At the GGA-PBE level, Sr2ZrTiO6 (Pmm2, No. 25) shows a unit-cell volume of 134.1 Å³ and a number of formula units Z of 1. At the DFT-LDA level, cubic Ag2O (Pn-3m) shows a unit cell volume of 100.3 Å³ and a number of atoms in the cell of 6. At the r²SCAN level, Na3GaS3 (P21/c, No. 14) shows a conventional cell volume of 1245 Å³, a number of atoms in the cell of 56 and a volume per atom of 22.24 Å³. At the r²SCAN level, In2ZnSiTe4 (I-42m, No. 121) shows a cell volume (Z = 2) of 488.0 Å³.